Formula, Symmetry, Theory, Result
SrCa(O2)2, C2, r2SCAN meta-GGA, conventional cell volume 166.2 Å³; number of atoms in the cell 12
tetragonal Pb3SnTi2O9, P4/mmm, DFT (PBE), cell volume 195.1 Å³; number of atoms in the cell 15; volume per atom 13.01 Å³
beta-Sn, I41/amd, DFT (PBE), unit cell volume (4 atoms) 112.6 Å³; volume per atom 28.16 Å³
CsK2Ag2Cl7, I4/mmm, r2SCAN+rVV10, cell volume 654.0 Å³; number of atoms in the cell 24
orthorhombic CoNiIr3In2, Aem2, r2SCAN meta-GGA, conventional cell volume (28 atoms) 416.6 Å³; volume per atom 14.88 Å³
cubic MgScRhZn, F-43m, MACE-MPA-0 (machine-learned potential), cell volume 270.9 Å³; number of atoms in the cell 16; volume per atom 16.93 Å³
orthorhombic Na2CdO2, Ibam, DFT (PBE), volume of the unit cell 325.6 Å³; number of formula units Z 4
triclinic C16H14N2NiO5, P-1, r2SCAN+rVV10, unit cell volume 700.0 Å³; number of formula units Z 2; volume per atom 9.210 Å³
cubic CsK2P, Fm-3m, WC, cell volume 521.8 Å³; number of atoms in the cell 16; volume per atom 32.61 Å³
rhombohedral La5YO9, R3, SevenNet-l3i5+D3(BJ) (machine-learned potential), "unit cell volume (hexagonal axes, 45 atoms) 709.8 Å³; volume per atom 15.77 Å³"
rhombohedral RbK4AgSb2, R-3m, vdW-DF3-opt1, "unit cell volume (hexagonal axes, Z = 3) 866.8 Å³"
Fe2P-type barium dichloride, -, r2SCAN+D3(BJ)-ATM, cell volume (9 atoms) 261.3 Å³
tetragonal EuOs2P2, I4/mmm, r2SCAN meta-GGA, volume of the conventional unit cell 176.5 Å³; number of formula units Z 2
orthorhombic CsBeH3, Immm, r2SCAN+rVV10, unit cell volume (Z = 4) 373.4 Å³
orthorhombic Mn6Co5Ni, Immm, r2SCAN+rVV10, volume of the unit cell 276.2 Å³; number of formula units Z 2
orthorhombic InTe (indium(II) telluride), Pnnm, MACE-MPA-0 (machine-learned potential), unit cell volume 271.2 Å³; number of formula units Z 4; volume per atom 33.90 Å³